Computed values

We ran r²SCAN+rVV10 on 3R-ZrCl$_2$ and found that its incompressibility is 40 GPa.

When ZrAuZn$_4$ (No. 191) is calculated with SevenNet-0 (machine-learned potential), the incompressibility is 114 GPa.

We ran PET-OMat-S (machine-learned potential) on Rh4Co5 (I4/mmm) and found that its incompressibility is 108 GPa.

When Ba$_3$Pt$_4$Bi$_4$ (No. 71) is calculated with r²SCAN+rVV10, the incompressibility is 69 GPa.

When Ni$_9$AlSi$_2$ (No. 123) is calculated with r²SCAN, the incompressibility is 227 GPa.

When Ba$_4$AgAu$_3$ (No. 25) is calculated with r²SCAN, the incompressibility is 30 GPa.

We ran r²SCAN+U on NiOsO$_4$ (No. 65) and found that its incompressibility is 187 GPa.

When ScMo (No. 74) is calculated with r²SCAN, the incompressibility is 107 GPa.

When Cu2MgMn4(PO4)6 (P1) is calculated with r²SCAN+U, the incompressibility is 89 GPa.

We ran GGA-PBEsol on Au$_2$CuSbSe$_4$ (No. 121) and found that its incompressibility is 68 GPa.

We ran r²SCAN on ZrO(SO$_4$) (No. 15) and found that its incompressibility is 58 GPa.

We ran r²SCAN on CuGe$_{12}$Si$_{16}$Sb$_3$ (No. 1) and found that its incompressibility is 79 GPa.

When AgZnAlS$_3$ (No. 8) is calculated with GGA-PBEsol, the incompressibility is 75 GPa.

When SrHfS$_4$ (No. 4) is calculated with r²SCAN+rVV10, the incompressibility is 65 GPa.

We ran r²SCAN on Na$_2$Mg$_5$(PO$_4$)$_4$ (No. 2) and found that its incompressibility is 87 GPa.

We ran r²SCAN on Y$_4$IrIn$_3$ (No. 123) and found that its incompressibility is 71 GPa.